[DFT (LDA)] cubic BAs in F4̄3m, +1.5% biaxial strain in the (001) plane: direction-averaged hole mass m_h (harmonic mean) = 0.230 m_e, E(ε) − E(0) = 5.845 meV atom⁻¹, average in-plane stress (tensile positive) = 4.607 GPa